DFT (PBEsol) gives AuCuAs (gold copper arsenide) [#129] a volume of the conventional unit cell of 99.15 Å³ and a number of formula units Z of 2. r²SCAN+rVV10 gives C15H16N5O3 [#2] a cell volume V of 694.2 Å³, a number of atoms in the cell of 78 and a volume per atom of 8.900 Å³. rVV10 gives AsSe5F [#1] a unit cell volume of 181.0 Å³, a number of formula units Z of 1 and a volume per atom of 25.86 Å³. DFT (r2SCAN) gives cubic BiBaO3 [#225] a unit cell volume of 668.0 Å³ and a number of formula units Z of 8.